Calculated properties

NaCrSe2 in R-3m / r2SCAN / bulk modulus 53 GPa
Ho3SbO3 in C2/m / r2SCAN / hole mass (along b) 0.11 m_e / hole mass (at 11° from [101]) 2.1 m_e / hole mass (at 3° from [10−1]) 7.0 m_e
Ca2MgPt4Sn3 in P-4m2 / r2SCAN / states at Fermi level with spin-orbit coupling 0.51 per eV per atom
Nb3W2Mo intermetallic in P2/m, +0.75% strain applied along the [001] axis / r2SCAN+SOC / density of states within about 0.2 eV of the Fermi level 0.624 states/eV per atom
GeSi3 in P-4m2, (110) slab / r2SCAN / surface energy 1.56 J/m²
Na2HP3O9 in P-1 / r2SCAN / elastic constant (C11) 123 GPa / elastic constant (C12) 19.0 GPa / elastic constant (C13) 12.5 GPa / elastic constant (C22) 56.7 GPa / elastic constant (C23) 11.1 GPa / elastic constant (C33) 52.4 GPa
thorium nitride bromide (ThNBr) in P4/nmm, Nb_Th center / r2SCAN+rVV10 with HSE06 band edges / zero phonon line (hole capture at charge 0) 1.83 eV / relaxation energy (hole capture at charge 0) 0.44 eV / mean phonon energy (hole capture at charge 0) 64 meV / lower bound on the Huang Rhys factor (hole capture at charge 0) 6.9 / classical barrier to nonradiative capture (hole capture at charge 0) 1.10 eV / emission peak if radiative (hole capture at charge 0) 1.39 eV
scandium tantalum germanide (Sc2Ta3Ge4) in P21/c, V_Ta^0 center, Ta-rich chemical potentials / r2SCAN / defect formation energy 2.03 eV
Pt3Al in I4/mcm, Mg substituting for Al, 12.5% Mg / PBEsol / density of states within about 0.4 eV of the Fermi level 0.583 states/eV per atom
LiBSe2 in I-42d / r2SCAN / energy of formation -0.66 eV per atom
barium nickel sulfide (Ba6Ni25S27) in Pm-3m / r2SCAN / energy of formation -0.83 eV per atom
zinc iron gold selenide (ZnFeAuSe3) in P4/nmm / r2SCAN+rVV10 / energy of formation -0.18 eV per atom
U3O8(OH)2 in P-1 / r2SCAN / density 6.72 g/cm³ / energy above competing phases 0 meV/atom / cohesive energy 6.10 eV/atom
scandium zirconium gallium carbide (ScZr2GaC) in P4/mmm / r2SCAN / unscreened plasma energy of free electrons 3.73 eV / least unscreened plasma energy over polarisations 3.64 eV / lowest plasmon 15.83 eV / sunlight absorbed by an opaque piece 52 % / daylight through a 10 nm film 16 % / width of hyperbolic range 0.00 eV
tantalum niobium oxide (TaNbO4) in C2/m / strained cells' stresses (r2SCAN) / longitudinal modulus, as AMSET was given it 274 GPa
CaMg3Ni intermetallic in Cmmm / r2SCAN (remark: metallic, and in good metals electrons carry most of the heat) / bulk over shear modulus 1.80 / longitudinal sound speed 5.40 km/s / transverse sound speed 3.05 km/s / mean sound speed 3.39 km/s / Debye temperature 359 K / minimum lattice thermal conductivity 0.81 W/(m K)
sulfurous dichloride (SOCl2) in P21/c, 4 GPa / HSE06+D3 (remark: doubtful) / hole mass (harmonic mean over directions) 3.476 m_e
AsSeI in P21/c / r2SCAN-L / lattice constant a 9.232 Å / lattice constant b 4.245 Å / lattice constant c 13.446 Å / cell angle β 131.74 degrees
Zr2Zn3In intermetallic in Fmmm / r2SCAN / resistivity times mean free path along worst axis 22.3 ×10⁻¹⁶ Ω m²
CaPd8Zn4 intermetallic in I4/mmm / r2SCAN / mean Bader charge (Ca) 1.43 e / mean Bader charge (Pd) -0.37 e / mean Bader charge (Zn) 0.38 e
Zr6C5O in C2/m / r2SCAN / energy of formation -1.38 eV per atom
sodium lithium actinium phosphide (NaLi2AcP2) in P-3m1 / SCAN+rVV10 (remark: doubtful: the cell isn't fully relaxed) / hole mass (harmonic mean over directions) 0.447 m_e
calcium scandium titanium selenide (Ca7Sc16TiSe32) in C2/m, (11-1) slab / r2SCAN (remark: perhaps lowered by a distortion) / surface energy 0.62 J/m²
a-ZrSiO4, Ta_Zr center, averaged over sites, EF = E_VBM, chemical potentials from bcc Ta and ω-Zr / r2SCAN (remark: the same calculation in HSE06 failed its lab check; a learned potential made the glass) / formation energy (charge +1) -0.68 eV / formation energy (charge 0) 2.98 eV / formation energy (charge -1) 7.09 eV